Simulation summary

hexagonal Ga2InAu2 in P63/mmc, No. 194 by PBEsol + SOC → resistivity at 300 K (a) 11 μΩ cm, resistivity at 300 K (c) 27 μΩ cm
cubic ordered Cd0.25Zn0.75S in P-43m, No. 215, (210) slab, outermost layer a half layer of Zn, subsurface S, Zn (out of CdZn) and S, from the bulk band edges by HSE06 → surface electron affinity 3.51 eV